DFT results

r2SCAN+D4 predicts that LiScTe₂O₆ (R3, #146) has a bulk modulus B0 of 31 GPa.
r²SCAN predicts that La₂Mn₃FeSi₄ (lanthanum manganese iron silicide) (P4̄m2, #115) has a bulk modulus B0 of 92 GPa.
r²SCAN gives Cu₂SrGeS₄ (P3₂21, #154) a bulk modulus B0 of 65 GPa.
r2SCAN+rVV10 gives C₂₀H₁₂N₂O₂ (P1̄, #2) a bulk modulus B0 of 15 GPa.
r²SCAN predicts that ThAl₂Si₂ (thorium aluminum silicide) (P3̄m1, #164) has a bulk modulus B0 of 93 GPa.
r²SCAN gives Sc4Sb3As (Cmmm) a bulk modulus B0 of 75 GPa.
PET-OMat-S (machine-learned potential) predicts that Ti₂PtAl₃ intermetallic (Cmmm, #65) has a bulk modulus B0 of 128 GPa.
r2SCAN+U gives MoO₂H (P2₁/m, #11) a bulk modulus B0 of 104 GPa.